Simulation summary

| Formula | Symmetry | Theory | Average volume of sodium atoms by Bader partitioning [Å3] | Average volume of iron atoms by Bader partitioning [Å3] | Average volume of molybdenum atoms by Bader partitioning [Å3] | Average volume of oxygen atoms by Bader partitioning [Å3] |
|---|---|---|---|---|---|---|
| NaFe4Mo5O20 | P-1, No. 2 | r2SCAN+U | 8.8 | 9.0 | 11.1 | 16.3 |